Calculated properties

Task: estimate the DFT-HSE06 result for AuIn$_7$Ga$_8$Al$_{16}$O$_{48}$ in P2.
Answer: unit cell volume (80 atoms) 929.6 Å³

Task: estimate the MEAM (force field) result for Mn$_2$FeNi in P4/mmm.
Answer: volume of the unit cell 47.41 Å³ and number of atoms in the cell 4

Q: What does DFT-r2SCAN give for Sm$_3$CSb in Pm$\bar{3}$m?
A: The conventional cell volume (Z = 1) is 124.5 Å³.

Q: What does HSEsol give for SrLaIr in Cmcm?
A: The cell volume V is 385.6 Å³ and the number of formula units Z is 4.

Task: estimate the DFT-r2SCAN result for KRbAu$_2$ in Fm$\bar{3}$m.
Answer: unit cell volume 519.8 Å³ and number of formula units Z 4

Q: What does r2SCAN+rVV10 give for NaBiTi2O6 in R3?
A: The cell volume (hexagonal axes) is 348.0 Å³ and the number of atoms in the cell is 30.

Task: estimate the r2SCAN+rVV10 result for BiTeS$_4$ in P4/nmm.
Answer: volume of the unit cell (12 atoms) 286.6 Å³

Task: estimate the DFT-r2SCAN result for Hg4ZnTe5 in R3m.
Answer: volume of the unit cell (hexagonal axes) 1024 Å³ and number of formula units Z 3

Q: What does MACE-MPA-0 (machine-learned potential) give for SrPd4Pt in Cmmm?
A: The unit-cell volume is 230.8 Å³ and the number of formula units Z is 2.

Task: estimate the DFT-r2SCAN result for Sr$_2$CuSbS$_5$ in Cmc2$_1$.
Answer: unit cell volume (Z = 4) 832.0 Å³ and volume per atom 23.11 Å³

Task: estimate the DFT-r2SCAN result for LaPdAuAl2 in P4/nmm.
Answer: conventional cell volume (Z = 2) 202.3 Å³

Q: What does DFT-PBEsol give for Fr$_4$Br$_3$I in Cmmm?
A: The unit cell volume is 827.7 Å³ and the number of atoms in the cell is 16.

Q: What does DFT-r2SCAN give for BaRh6B4 in P6/mmm?
A: The volume of the unit cell is 158.2 Å³, the number of atoms in the cell is 11 and the volume per atom is 14.38 Å³.

Q: What does DFT-r2SCAN give for LaScNi$_2$Ga$_2$ in P$\bar{3}$m1?
A: The unit cell volume (6 atoms) is 110.3 Å³ and the volume per atom is 18.38 Å³.

Q: What does r2SCAN+rVV10 give for CsGd2AgS4 in Cmcm?
A: The unit cell volume (32 atoms) is 822.1 Å³.

Task: estimate the PET-OMAD-S (machine-learned potential) result for Al2B4N5P in R3.
Answer: unit cell volume (hexagonal axes, Z = 3) 316.8 Å³

Q: What does MACE-MPA-0 (machine-learned potential) give for orthorhombic NiGe in Pnma?
A: The cell volume V is 109.7 Å³, the number of atoms in the cell is 8 and the volume per atom is 13.72 Å³.

Q: What does r2SCAN+rVV10 give for K$_2$NaBa$_2$Bi$_3$ in I$\bar{4}$2m?
A: The conventional cell volume is 1309 Å³ and the number of atoms in the cell is 32.

Q: What does DFT-r2SCAN give for NaTcAs in P4/nmm?
A: The unit cell volume (6 atoms) is 115.0 Å³.

Task: estimate the DFT-PBE result for TiHgB in Cmcm.
Answer: volume of the unit cell (12 atoms) 174.5 Å³

Q: What does DFT-PBEsol give for FeNi$_2$Ge in Fm$\bar{3}$m?
A: The unit cell volume is 182.7 Å³ and the number of formula units Z is 4.

Task: estimate the PET-MAD-S 1.6 (machine-learned potential) result for HfTa$_2$NbSi$_4$ in Pmm2.
Answer: volume of the conventional unit cell (8 atoms) 130.8 Å³ and volume per atom 16.36 Å³

Task: estimate the DFT-PBEsol result for lead zirconate titanate 50/50 in P4/mmm.
Answer: unit-cell volume 131.7 Å³ and number of atoms in the cell 10

Task: estimate the DFT-r2SCAN result for Ba$_2$Rh$_3$Ga in R$\bar{3}$m.
Answer: cell volume (hexagonal axes) 369.2 Å³ and number of atoms in the cell 18